With RPBE against the same mixture relaxed again, we obtain for Al<sub>3</sub>Ca<sub>3</sub>N<sub>5</sub> in P-1, No. 2 (compare: mixture) a ΔE<sub>RPBE</sub> vs. competing-phase mixture of -7 meV per atom.

With RPBE against the same mixture relaxed again, we obtain for Mn15FeV4N20 in P4/m (compare: mixture) a ΔE<sub>RPBE</sub> vs. competing-phase mixture of 66 meV per atom.